{"compound": "monoclinic TaSi2C3", "space_group": "Cm", "system": "Ta(Si)⁰ defect (site 3 of 4), 36-atom cell", "method": "r²SCAN", "near-Fermi-level density of states (DOS, window half-width ≈ 0.4 eV) [states/eV per atom]": 0.219}
{"compound": "MgPt5Zn2", "space_group": "I4/mmm", "method": "r²SCAN", "bulk modulus [GPa]": 199}